Formula  Space group  Theory  Result
Ba2MnIr3O12  R-3m  r2SCAN meta-GGA  local magnetic moment on Mn -2.39 μB; local magnetic moment on Ir 0.60 μB
tetragonal ScTi₄Co₅  P4/mmm  r2SCAN meta-GGA  local magnetic moment on Sc -0.23 μB
Hf3CoAl3Si2  P-62m  r2SCAN meta-GGA  local magnetic moment on Hf 0.06 μB; local magnetic moment on Co 0.86 μB
orthorhombic KPuO₃Cl  Cmcm  r2SCAN+U  local magnetic moment on Pu 1.69 μB
Hf3ZrCo8  R3m  r2SCAN meta-GGA  local magnetic moment on Zr -0.33 μB
TaMoSe2S2  P-6m2  r2SCAN+rVV10  local magnetic moment on Ta 0.25 μB
rhombohedral Rb₃TlPu₃Se₈  R3̄m  r2SCAN+rVV10  local magnetic moment on Tl 0.03 μB; local magnetic moment on Pu 4.57 μB
rhombohedral BaMg₂Ni₉  R3̄m  r2SCAN meta-GGA  local magnetic moment on Ba -0.04 μB
tetragonal Ag₃Se₂  P4̄2₁m  r2SCAN meta-GGA  local magnetic moment on Se 0.12 μB
monoclinic Ag₂PbRhF₈  P2/m  r2SCAN meta-GGA  local magnetic moment on Ag 0.19 μB; local magnetic moment on Rh 0.26 μB
K2PdPuO6  I4/mmm  r2SCAN meta-GGA  local magnetic moment on Pd 0.42 μB
Co3CuN  Pm-3m  r2SCAN meta-GGA  local magnetic moment on Co 1.57 μB; local magnetic moment on N 0.14 μB
tetragonal CrNi₉Zn₂  P4/mmm  r2SCAN meta-GGA  local magnetic moment on Cr -2.34 μB
Cs2RbTiF6  P-1  r2SCAN+U  local magnetic moment on Ti 0.71 μB
orthorhombic Mg₂GaCrN₄  Pmn2₁  r2SCAN meta-GGA  local magnetic moment on Cr 0.84 μB
orthorhombic MnNi₅Rh₂  Pbam  r2SCAN meta-GGA  local magnetic moment on Mn 3.58 μB; local magnetic moment on Rh 0.66 μB